r2SCAN with HSE06 band edges run on tetragonal TbPO4, substitutional N impurity at the O site, in the growth limit that most favours this defect finished: formation energy with Fermi level at valence band top (charge 0) = 2.21 eV, formation energy with Fermi level at valence band top (charge -1) = 5.08 eV
r2SCAN+rVV10 run on As4S3 in R3m finished: formation energy = -0.12 eV/atom
Ziman's formula (on r2SCAN's electron-phonon coupling, with PBEsol's spin-orbit correction) run on Zr3Te2 (zirconium telluride) in I4/mmm, No. 139 finished: rise of the phonon-limited resistivity with temperature at 300 K in r2SCAN, with any correction for spin-orbit coupling = 0.350 % per K
PBEsol run on Ba2NiGe in R3m, on the lattice of Ba2PdGe finished: density of states within about 0.2 eV of the Fermi level = 0.849 states/eV per atom, mean Fermi velocity = 2.227 10⁵ m/s, Drude plasma energy (mean over directions) = 1.844 eV, Drude plasma energy (in the basal plane) = 2.199 eV, Drude plasma energy (along c) = 0.730 eV, resistivity times mean free path, ρλ (mean over directions) = 55.11 10⁻¹⁶ Ω m²
r2SCAN+rVV10 run on AgAl5Te8 (silver aluminum telluride) in P-42m, No. 111 finished: energy above hull = 8 meV/atom, cohesive energy = 3.48 eV/atom, density = 4.82 g/cm³, formation energy with spin-orbit coupling = -0.472 eV/atom
HSE06 run on Pb16Ti15WO48 in I4mm finished: calculated band gap = 0.00 eV
r2SCAN with HSE06 band edges run on CuAuSe4 (copper gold selenide) in P2_1/m, No. 11, substitutional As impurity at the Se site, 2e site at (0.57, 0.25, 0.63), most favorable growth conditions for the defect finished: formation energy with Fermi level in mid gap = 0.92 eV
r2SCAN+rVV10 run on ZnBr2 in I41/acd finished: energy above hull = 0.0 meV/atom, cohesive energy = 2.56 eV/atom, density = 4.36 g/cm³; vs experiment: cohesive energy 162.6 kcal/mol, density 4201 kg/m³ (298 K)
r2SCAN+SOC run on Be2BaSi2O7 in Pnma, No. 62 finished: valence spin splitting = 0.00 meV, valence spin splitting coefficient α = 0.00 eV Å, conduction spin splitting = 0.00 meV, conduction spin splitting coefficient α = 0.00 eV Å
r2SCAN+rVV10 run on K2GeSe3 in P-1, No. 2, at 300 kelvin finished: lattice thermal conductivity (a) = 0.66 W/(m K), lattice thermal conductivity (b) = 0.64 W/(m K), lattice thermal conductivity (c) = 0.68 W/(m K)
r²SCAN run on MoNi5Rh6 intermetallic in Cmmm, No. 65 finished: formation energy = -0.04 eV/atom
r²SCAN run on Cu13Ge3MoS16 in P-43n finished: field gradient Vzz (Ge) = 0.25 ×10²¹ V/m², field gradient's asymmetry (Ge) = 0.00, quadrupole coupling size (Ge) = 1.19 MHz, highest NQR line (Ge) = 0.199 MHz, field gradient Vzz (Mo) = 0.00 ×10²¹ V/m²
r²SCAN run on LiBa4Ag3 intermetallic in Pmm2, No. 25 finished: product of λ and the phonons' mean square energy in r2SCAN, with any correction for spin-orbit coupling = 39 meV², logarithmic mean energy of the phonons that couple in r2SCAN, with any correction for spin-orbit coupling = 6.8 meV
r²SCAN run on Ga4Al3 intermetallic in C2/m, No. 12 finished: plasma frequency = 9.19 eV, rms Fermi velocity = 12.6 ×10⁵ m/s, resistivity times mean free path = 7.81 ×10⁻¹⁶ Ω m², lowest plasma frequency = 8.59 eV, highest plasma frequency = 9.68 eV, resistivity times mean free path along best axis = 7.33 ×10⁻¹⁶ Ω m²
r²SCAN run on Na3NpHf2N6 (sodium neptunium hafnium nitride) in C2/m, No. 12 finished: volume = 13.2 Å³/atom
r²SCAN run on Y2Pt7Ga12 intermetallic in P-6, No. 174 finished: states at the Fermi level per eV per atom of its element (Y 4d) = 0.38, states at the Fermi level per eV per atom of its element (Pt 5d) = 0.13, states at the Fermi level per eV per atom of its element (Ga 4s) = 0.031, states at the Fermi level per eV per atom of its element (Ga 4p) = 0.15
PBEsol+DMFT at 600 K with a fixed double counting, paramagnetic run on NiPd5In2 in P4/nmm finished: paramagnet's gap by DMFT = 0.0 eV
r²SCAN run on Ni6CuAl5 intermetallic in Immm, No. 71 finished: unscreened plasma energy of free electrons = 6.11 eV, least unscreened plasma energy over polarisations = 5.71 eV, lowest plasmon = 17.95 eV, plasmonic quality −ε1/ε2 at 633 nm = 0.29, sunlight absorbed by an opaque piece = 37 %, daylight through a 10 nm film = 43 %
HSE06 run on YCuSi (yttrium copper silicide) in P6_3/mmc, No. 194 finished: density of states within about 0.2 eV of the Fermi level = 0.322 states/eV per atom
HSE06+SOC run on Ge3TeSe2 in P21/m finished: undoped Seebeck coefficient (300 K) = -396 μV/K, undoped Seebeck coefficient (600 K) = -209 μV/K, undoped Seebeck coefficient (900 K) = -154 μV/K
r²SCAN run on Zn3Al12Ge (zinc aluminum germanide) in P4/mmm, No. 123 finished: reflectance (450 nm) = 89 %, reflectance (550 nm) = 88 %, reflectance (633 nm) = 86 %, reflectance (650 nm) = 85 %
r²SCAN run on TiTaFe2 intermetallic in P4/mmm, No. 123 finished: nearest neighbours (Ta–Fe) = 2.62 Å, nearest neighbours (Ti–Fe) = 2.62 Å
r²SCAN run on Mg2ScO2(BO3) in Pbam finished: formation energy = -3.16 eV/atom
r²SCAN run on Ta4Mn3Fe intermetallic in Pmmm, No. 47, (001) face, top layer TaFe, then TaMn finished: work function = 4.64 eV